Simulation summary

| crystal | space group | functional | remark | result |
|---|---|---|---|---|
| orthorhombic Ti₃N₂ | Immm, #71 | DFT (r2SCAN) | - | unit cell volume 113.4 Å³; number of formula units Z 2 |
| rhombohedral InScKCsCl₆ | R3, #146 | DFT (r2SCAN) | - | unit cell volume (hexagonal axes, Z = 3) 960.2 Å³ |
| trigonal GaInSe₂ | P3m1, #156 | BEEF-vdW | - | unit cell volume 241.5 Å³; number of formula units Z 2 |
| tetragonal Fe₂USi₂ | I4/mmm, #139 | DFT (PBEsol) | - | unit cell volume (Z = 2) 139.5 Å³ |
| orthorhombic silver orthothiophosphate | Pmn2₁, #31 | hybrid DFT (HSE06) | - | unit cell volume (16 atoms) 351.8 Å³ |
| orthorhombic ScAsS | Pnma, #62 | DFT (r2SCAN) | - | unit cell volume 218.5 Å³; number of atoms in the cell 12 |
| tetragonal Ru₂CsAs₂ | I4/mmm, #139 | DFT (r2SCAN) | - | unit cell volume (10 atoms) 243.4 Å³ |
| monoclinic Pb₂SrO₂Br₂ | C2/m, #12 | rVV10 | - | unit cell volume (Z = 2) 365.1 Å³ |
| alpha-argentic fluoride | Pbca, #61 | DFT (r2SCAN) | - | unit cell volume 167.3 Å³; number of formula units Z 4 |
| trigonal GaIn₃P₄ | P3m1, #156 | PBEsol+D3(BJ) | - | unit cell volume 190.2 Å³; number of formula units Z 1 |
| orthorhombic Ga₂Ir₂Ba | Fddd, #70 | DFT (r2SCAN) | - | unit cell volume 863.6 Å³; number of atoms in the cell 40 |
| TaAl | Cmmm | PET-OMat-S (machine-learned potential) | doubtful: it relaxed to a cell whose proportions differ from the given one's by over 8% | unit cell volume (4 atoms) 67.22 Å³ |
| tetragonal MnPdSb | I-4m2, #119 | SevenNet-0 (machine-learned potential) | not the ground state; doubtful | unit cell volume 121.1 Å³; number of atoms in the cell 6 |
| chalcopyrite cadmium tin diarsenide | - | DFT (PBEsol) | - | unit cell volume 448.4 Å³; number of formula units Z 4 |
| tetragonal Co₃Ru₃TiTa | P4mm, #99 | DFT (PBEsol) | - | unit cell volume (8 atoms) 101.7 Å³; volume per atom 12.71 Å³ |
| orthorhombic Ga₆Mn₂Hf₃ | Pmmn, #59 | DFT (r2SCAN) | - | unit cell volume (22 atoms) 363.0 Å³ |
| monoclinic Zn₃CdS₃Se | Cm, #8 | PET-MAD-S 1.6 (machine-learned potential) | - | unit cell volume 348.1 Å³; number of formula units Z 2; volume per atom 21.75 Å³ |
| tetragonal NbLaBa₂O₆ | I4/m, #87 | DFT (r2SCAN) | - | unit cell volume 323.0 Å³; number of atoms in the cell 20; volume per atom 16.15 Å³ |
| rhombohedral MnNa₃H₆ | R-3, #148 | vdW-DF-cx | - | unit cell volume (hexagonal axes) 327.1 Å³; number of atoms in the cell 30 |
| monoclinic K₃BP₂ | C2/c, #15 | hybrid DFT (HSE06) | - | unit cell volume (24 atoms) 703.7 Å³ |
| tetragonal indium metal | I4/mmm, #139 | vdW-DF3-opt2 | - | unit cell volume 53.26 Å³; number of atoms in the cell 2 |
| monoclinic MnCo₂MgO₄ | P2, #3 | r²SCAN+U | - | unit cell volume 158.2 Å³; number of formula units Z 2; volume per atom 9.890 Å³ |
| V33Cr3B16As6 | C2 | DFT (r2SCAN) | - | unit cell volume (116 atoms) 1261 Å³; volume per atom 10.87 Å³ |
| tetragonal NbTaLi₂O₆ | P4/m, #83 | BLYP+U | - | unit cell volume (10 atoms) 120.2 Å³; volume per atom 12.02 Å³ |
| tetragonal In₃CdBa | I-4m2, #119 | MACE-MPA-0 (machine-learned potential) | - | unit cell volume (10 atoms) 303.1 Å³ |
| hexagonal ordered Mo₀.₂₅W₀.₇₅Te₂ | P-6m2, #187 | rev-vdW-DF2 | - | unit cell volume (12 atoms) 348.2 Å³; volume per atom 29.02 Å³ |
| tetragonal In₄Ag₂Zr | P4/mmm, #123 | hybrid DFT (HSE06) | - | unit cell volume 155.0 Å³; number of formula units Z 1 |
| trigonal CuIrLaCa | P3m1, #156 | optPBE-vdW | - | unit cell volume 99.96 Å³; number of formula units Z 1; volume per atom 24.99 Å³ |
| Sc2SbSe | R-3m | DFT (r2SCAN) | - | unit cell volume (hexagonal axes, Z = 3) 275.2 Å³ |
| orthorhombic AlB₇N₈ | Imm2, #44 | GFN1-xTB (tight binding) | doubtful: it relaxed to a cell whose proportions differ from the given one's by over 8% | unit cell volume (32 atoms) 339.8 Å³; volume per atom 10.62 Å³ |
| monoclinic Zn₃CdSO₃ | Pm, #6 | SevenNet-l3i5 (machine-learned potential) | - | unit cell volume (Z = 1) 124.3 Å³ |
| vanadium(IV) oxide(M1) | - | r²SCAN+U | - | unit cell volume 118.2 Å³; number of atoms in the cell 12 |